DFT results

Formula, Functional, Interfacial work of separation [J/m^2], Shortest distance across the interface [Å], V_CPD [eV]
P-3m1 PdTe2(0001) on Pm-3m VIr3(111), r2SCAN+rVV10, 2.35, 2.58, -0.61